First-principles data

Cs3B6H12Se4Br [P63mc], Ba_{Cs}, host decomposition products as atomic reservoirs / r²SCAN with HSE06 band edges / formation energy (E_F = E_g/2) 2.08 eV
Li6NBr3 [Ibca], interstitial Li, in the growth that favours it most / r²SCAN with HSE06 band edges / formation energy (E_F = E_g/2) -0.43 eV
barium lanthanum platinum oxide (BaLa2PtO5) [P4/mbm], V_{La}, in the growth environment that most promotes this defect / r²SCAN with HSE06 band edges (remark: further charges may be stable) / formation energy (E_F = E_g/2) -0.97 eV
Aurivillius-phase SrBi2Ta2O9 [Cmc21], La_{Sr}, in the growth environment that most promotes this defect / r²SCAN with HSE06 band edges (remark: further charges may be stable) / formation energy (E_F = E_g/2) -1.09 eV
chalcopyrite BeSiN2 [I-42d], substitutional vanadium impurity at the Be site, in the growth environment that most promotes this defect / r²SCAN with HSE06 band edges / formation energy (E_F = E_g/2) 1.84 eV
Ag2Ga2Se3S [C2], N on S's site, in the growth that favours it most / r²SCAN with HSE06 band edges / formation energy (E_F = E_g/2) 2.38 eV
rhombohedral Al4C3, V_{Al}, 6c site at fractional coordinates (0, 0, 0.29), growth optimized for forming this defect / r²SCAN with HSE06 band edges / formation energy (E_F = E_g/2) 3.21 eV
ordered In1.5Ga0.5O3 [Ia-3], Co_{Ga}, in the growth environment that most promotes this defect / r²SCAN with HSE06 band edges / formation energy (E_F = E_g/2) 0.55 eV